* Ga12CuMg3 (P4/mmm): r2SCAN meta-GGA E above hull 110 meV/atom, cohesive energy 2.69 eV atom⁻¹, DOS(EF) 0.35 per eV per atom, unrenormalized Sommerfeld coefficient γ0 13.3 mJ/(mol K²), calculated density 5.86 g/cm³
* In2HgCu2S5 (Cm): r2SCAN meta-GGA phonon entropy at 50 K 63 J/(mol K), phonon entropy at 100 K 142 J/(mol K), phonon entropy at 200 K 269 J/(mol K), phonon entropy at 298 K 357 J/(mol K), phonon entropy at 600 K 524 J/(mol K), phonon entropy at 1000 K 650 J/(mol K)